First-principles data

## trigonal Sr2RhGa6 (space group P-3m1, no. 164)
r2SCAN results
ΔE_hull: 111 meV/atom
cohesive energy (E_coh): 3.38 eV/atom
Fermi-level density of states: 0.40 per eV per atom
unenhanced Sommerfeld coefficient γ: 8.55 mJ/(mol K²)
ρ: 6.33 g cm⁻³

## tetragonal MgRh4Zn8 (space group I4/mmm, no. 139)
r2SCAN results
ΔE_hull: 67 meV/atom
cohesive energy (E_coh): 3.07 eV/atom
Fermi-level density of states: 0.29 per eV per atom
unenhanced Sommerfeld coefficient γ: 8.8 mJ/(mol K²)
ρ: 8.06 g cm⁻³

## tetragonal Nb2Rh9Cu (space group P4/mmm, no. 123)
r2SCAN results
ΔE_hull: 25 meV/atom
cohesive energy (E_coh): 5.84 eV/atom
Fermi-level density of states: 0.86 per eV per atom
unenhanced Sommerfeld coefficient γ: 24.2 mJ/(mol K²)
ρ: 11.53 g cm⁻³

## tetragonal Ba2Pt4AgAs3 (space group P-4m2, no. 115)
r2SCAN results
ΔE_hull: 100 meV/atom
cohesive energy (E_coh): 4.56 eV/atom
Fermi-level density of states: 0.44 per eV per atom
unenhanced Sommerfeld coefficient γ: 10.5 mJ/(mol K²)
ρ: 10.84 g cm⁻³
SOC-corrected formation energy: -0.700 eV/atom